First-principles data

r²SCAN+rVV10 predicts that As2 Mo1 Te2 (R3m) has a cell volume V (hexagonal axes) of 383.6 Å³ and a number of formula units Z of 3.

r2SCAN gives tricobalt boride (Co3B) (Cmcm) a cell volume V (Z = 4) of 146.9 Å³.